DFT results

Formula; Space group; System; Functional; Upper cut-off frequency enclosing 50% of the integrated spectral thermal conductivity κ(ω) [cm⁻¹]; Upper cut-off frequency enclosing 90% of the integrated spectral thermal conductivity κ(ω) [cm⁻¹]
VOBr; Pmmn; at 600 K; r2SCAN+U+rVV10; 90; 422
hexagonal YPO4; P6222; at T = 600 K; r2SCAN; 70; 407
BaSr2Fe2O6; I4/mmm; at T = 600 K; r2SCAN+U; 70; 353
LaScTe3; Pnma; at T = 600 K; r2SCAN+rVV10; 33; 121